[GGA-PBEsol] Ag2 Au1 Cd1 (space group #225): conventional cell volume = 278.8 Å³, number of formula units Z = 4
[r2SCAN+rVV10] CsNa2TlSiO4 (space group Ima2): conventional cell volume (Z = 4) = 602.6 Å³